Computed values

Sn3Ge5Se2Te6 in Cm, neutral Se vacancy (next to 3 Ge and 3 Sn), 48-atom cell
functional: r2SCAN
mean outward shift of the defect site's first shell of neighbours: -0.400 Å
largest shift of a host atom: 1.859 Å

In2Al5As6Sb in Cm, no. 8, neutral Al_{As} defect (site 1 of 6), 42-atom cell
functional: r2SCAN
mean outward shift of the defect site's first shell of neighbours: 0.079 Å
largest shift of a host atom: 0.101 Å